{"formula": "carbon dioxide", "sg": "R-3c, rhombohedral", "xc": "r2SCAN+rVV10", "unit cell volume (hexagonal axes) [Å³]": 969.1, "number of formula units Z": 24, "volume per atom [Å³]": 13.46}
{"formula": "Mg2OTe", "sg": "Pmmn, orthorhombic", "xc": "hybrid DFT (HSE06)", "volume of the conventional unit cell (8 atoms) [Å³]": 139.5, "volume per atom [Å³]": 17.44}